Q: What does r²SCAN+rVV10 give for KTlMgBr6 in P-31c?
A: The volume is 32.9 A^3/atom.

Task: estimate the r²SCAN+rVV10 result for P63/m Ca5P3O12F(11-20) on Fd-3m Si(111).
Answer: minimum interfacial distance 1.74 Å

Q: What does r²SCAN+rVV10 give for AgMg2AlSe4 in I-42m?
A: The volume is 25.2 A^3/atom.

Q: What does r²SCAN+rVV10 and r²SCAN give for Ba3InAs3 in Pnma?
A: The average LO phonon energy is 20 meV.